First-principles data

Mg₂Si(110) (Fm-3m)/AgInSe₂(101) (I-42d) heterojunction
functional: r2SCAN+rVV10 with HSE06 band edges
band offset VBM(Mg₂Si) − VBM(AgInSe₂): 0.98 eV
band offset CBM(Mg₂Si) − CBM(AgInSe₂): 0.63 eV

TiO₂(100) (P4₂/mnm)/YNbO₄(010) (C2/c) heterojunction
functional: r2SCAN+rVV10 with HSE06 band edges
band offset VBM(TiO₂) − VBM(YNbO₄): 0.525 eV
band offset CBM(TiO₂) − CBM(YNbO₄): -1.28 eV

NbFeSb(100) (F-43m)/SrTiO₃(100) (Pm-3m) heterojunction
functional: r2SCAN+rVV10 with HSE06 band edges
band offset VBM(NbFeSb) − VBM(SrTiO₃): 2.47 eV
band offset CBM(NbFeSb) − CBM(SrTiO₃): 0.39 eV

GaSb(110) (F-43m)/CdZnTe₂(100) (P-4m2) [zincblende (110)] heterojunction, lattice match 2
functional: r2SCAN+rVV10
remark: not checked against measurements
band offset VBM(GaSb) − VBM(CdZnTe₂): 0.65 eV
band offset CBM(GaSb) − CBM(CdZnTe₂): -0.17 eV

CuAlSe₂(101) (I-42d)/AgGaS₂(101) (I-42d) heterojunction, lattice match 3
functional: r2SCAN+rVV10 with dielectric-dependent hybrid r2SCAN band edges
remark: this method missed its lab check
band offset VBM(CuAlSe₂) − VBM(AgGaS₂): 0.52 eV
band offset CBM(CuAlSe₂) − CBM(AgGaS₂): 0.43 eV

InSe(0001) (P-6m2)/PbS(111) (Fm-3m) heterojunction
functional: r2SCAN+rVV10 with HSE06 band edges
band offset VBM(InSe) − VBM(PbS): -1.05 eV

P-4m2 AlGaAs2(100) [zincblende (110)] on P63/mmc MgMoN2(10-12)
functional: r2SCAN+rVV10 with HSE06 band edges
band offset VBM(AlGaAs₂) − VBM(MgMoN₂): -0.47 eV
band offset CBM(AlGaAs₂) − CBM(MgMoN₂): 0.00 eV

AlGaAs₂(100) (P-4m2) [zincblende (110)]/ZnSnP₂(110) (I-42d) heterojunction
functional: r2SCAN+rVV10
remark: not checked against measurements
band offset VBM(AlGaAs₂) − VBM(ZnSnP₂): 0.04 eV
band offset CBM(AlGaAs₂) − CBM(ZnSnP₂): 0.12 eV

P3121 BaZnO2(01-12) on Fm-3m RbI(100)
functional: r2SCAN+rVV10 with HSE06 band edges
band offset VBM(BaZnO₂) − VBM(RbI): 0.15 eV
band offset CBM(BaZnO₂) − CBM(RbI): -0.47 eV

HfZrO₄(110) (P-1) [baddeleyite (110)]/CaGe₂O₅(10-1) (P-1) heterojunction
functional: r2SCAN+rVV10 with HSE06 band edges
band offset VBM(HfZrO₄) − VBM(CaGe₂O₅): -0.548 eV
band offset CBM(HfZrO₄) − CBM(CaGe₂O₅): 0.150 eV

BaBiO₃(10-1) (C2/m)/Ba₂CaWO₆(112) (I4/m) heterojunction
functional: r2SCAN+rVV10 with HSE06 band edges
band offset VBM(BaBiO₃) − VBM(Ba₂CaWO₆): 1.97 eV
band offset CBM(BaBiO₃) − CBM(Ba₂CaWO₆): -1.68 eV

Nb₂O₅(111) (C2/c)/BaNiF₆(10-10) (R-3m) heterojunction
functional: r2SCAN+rVV10 with HSE06 band edges
band offset VBM(Nb₂O₅) − VBM(BaNiF₆): 2.49 eV
band offset CBM(Nb₂O₅) − CBM(BaNiF₆): 2.61 eV

ZnGeAs₂(100) (I-42d)/MgAl₂O₄(100) (Fd-3m) heterojunction
functional: r2SCAN+rVV10 with HSE06 band edges
band offset VBM(ZnGeAs₂) − VBM(MgAl₂O₄): 3.96 eV
band offset CBM(ZnGeAs₂) − CBM(MgAl₂O₄): -2.29 eV

CaHBr(001) (P4/nmm)/LaRhO₃(001) (Pnma) heterojunction
functional: r2SCAN+rVV10 with HSE06 band edges
band offset VBM(CaHBr) − VBM(LaRhO₃): -1.14 eV
band offset CBM(CaHBr) − CBM(LaRhO₃): 1.86 eV

MgO(100) (Fm-3m)/K₂PtS₂(011) (Immm) heterojunction
functional: r2SCAN+rVV10 with HSE06 band edges
band offset VBM(MgO) − VBM(K₂PtS₂): -1.95 eV
band offset CBM(MgO) − CBM(K₂PtS₂): 2.34 eV

Fd-3m MgAl2O4(111) on Cmc21 Zn2PN3(100)
functional: r2SCAN+rVV10 with HSE06 band edges
band offset VBM(MgAl₂O₄) − VBM(Zn₂PN₃): -1.14 eV
band offset CBM(MgAl₂O₄) − CBM(Zn₂PN₃): 1.92 eV